Calculated properties

ThMgPd2Ge2 (P-3m1) / r2SCAN / maximum ρλ over the transport axes 13.3 ×10⁻¹⁶ Ω m²
Sc2Pt4InAl (P-3m1, no. 164) / r2SCAN / maximum ρλ over the transport axes 18.1 ×10⁻¹⁶ Ω m²
LaPd4In3 (R-3m, no. 166) / r2SCAN / maximum ρλ over the transport axes 24.0 ×10⁻¹⁶ Ω m²
FeNi4 (I4/m, no. 87) / r2SCAN / maximum ρλ over the transport axes 8.12 ×10⁻¹⁶ Ω m² / spin polarization of the current 74 %
Y5Ni2Bi (I4/mcm, no. 140) / r2SCAN / maximum ρλ over the transport axes 31.6 ×10⁻¹⁶ Ω m²
Sc2SnP (R-3m) / r2SCAN / maximum ρλ over the transport axes 42.0 ×10⁻¹⁶ Ω m²
Ca6AgGa5 (Cmmm, no. 65) / r2SCAN / maximum ρλ over the transport axes 17.0 ×10⁻¹⁶ Ω m²
MnNi6Zn2 (Fmmm, no. 69) / r2SCAN / maximum ρλ over the transport axes 10.5 ×10⁻¹⁶ Ω m² / spin polarization of the current 57 %
Mg4Ru2GeSi (P-6m2, no. 187) / r2SCAN / maximum ρλ over the transport axes 17.6 ×10⁻¹⁶ Ω m²
La2Mg4NiRh (Amm2) / r2SCAN / maximum ρλ over the transport axes 31.6 ×10⁻¹⁶ Ω m²
V4GaC2P (P-6m2, no. 187) / r2SCAN / maximum ρλ over the transport axes 37.2 ×10⁻¹⁶ Ω m²
DyRu2Ge2 (I4/mmm, no. 139) / r2SCAN / maximum ρλ over the transport axes 19.2 ×10⁻¹⁶ Ω m²
Ba3YB24 (P4/mmm, no. 123) / r2SCAN / maximum ρλ over the transport axes 135 ×10⁻¹⁶ Ω m²
MgTi3Ir4 (R-3m) / r2SCAN / maximum ρλ over the transport axes 15.0 ×10⁻¹⁶ Ω m² / spin polarization of the current 69 %
Ca3Ga4Al7 (C2/m) / r2SCAN / maximum ρλ over the transport axes 31.7 ×10⁻¹⁶ Ω m²
Y3Sc3In2 (Pmmm, no. 47) / r2SCAN / maximum ρλ over the transport axes 29.5 ×10⁻¹⁶ Ω m² / spin polarization of the current 16 %
Ca8PtIn2 (C2/m, no. 12) / r2SCAN / maximum ρλ over the transport axes 39.9 ×10⁻¹⁶ Ω m²
La2Co3Sn (R-3m, no. 166) / r2SCAN / maximum ρλ over the transport axes 23.5 ×10⁻¹⁶ Ω m² / spin polarization of the current 24 %
SrScNi10 (Pmmm, no. 47) / r2SCAN / maximum ρλ over the transport axes 15.7 ×10⁻¹⁶ Ω m² / spin polarization of the current 15 %
MnCr2RuO8 (Cmmm) / r2SCAN+U / maximum ρλ over the transport axes 64.0 ×10⁻¹⁶ Ω m²
BaLaAl2Ge2 (P-3m1, no. 164) / r2SCAN / maximum ρλ over the transport axes 42.7 ×10⁻¹⁶ Ω m²
Ca2MnPt3Si4 (P-4m2, no. 115) / r2SCAN / maximum ρλ over the transport axes 41.1 ×10⁻¹⁶ Ω m²
Cr3NiP2 (Pmc21, no. 26) / r2SCAN / maximum ρλ over the transport axes 45.1 ×10⁻¹⁶ Ω m² / spin polarization of the current 35 %
LaPdCuSb2 (P4/nmm) / r2SCAN / maximum ρλ over the transport axes 29.1 ×10⁻¹⁶ Ω m²